Simulation summary

MnInAsSe (No. 160) by SevenNet-0 (machine-learned potential) (remark: not the ground state) -> unit cell volume (hexagonal axes) 335.2 Å³, number of formula units Z 3
Fe2PtNi (Pmmm) by DFT (PBEsol) -> unit cell volume 48.64 Å³, number of formula units Z 1
RhCuAl (P-3m1) by SevenNet-0 (machine-learned potential) -> unit cell volume (6 atoms) 79.13 Å³
Rb4HgC16 (No. 164) by r2SCAN meta-GGA -> unit cell volume 462.2 Å³, number of atoms in the cell 21, volume per atom 22.01 Å³
CaMg2N2 (No. 164) by r2SCANh -> unit cell volume 64.95 Å³, number of formula units Z 1
Ga6AlPSb6 (No. 44) by GAM -> unit cell volume (Z = 2) 829.3 Å³
CsPbI2Br (No. 47) by PBEsol+D3(BJ) -> unit cell volume (Z = 1) 206.5 Å³
PtFeCo3Ni3 (P4mm) by EAM (force field) -> unit cell volume 90.65 Å³, number of formula units Z 1
TiNiGe (No. 62) by PET-OMAD-S (machine-learned potential) -> unit cell volume 161.8 Å³, number of atoms in the cell 12
α-CsPbI3 (Pm-3m) by DFT (PBEsol) -> unit cell volume 245.4 Å³, number of formula units Z 1
TaSSe (No. 187) by PBE+D3(BJ) -> unit cell volume (6 atoms) 120.8 Å³, volume per atom 20.14 Å³
CoNiPbS4 (No. 8) by DFT (PBEsol) -> unit cell volume (Z = 2) 261.5 Å³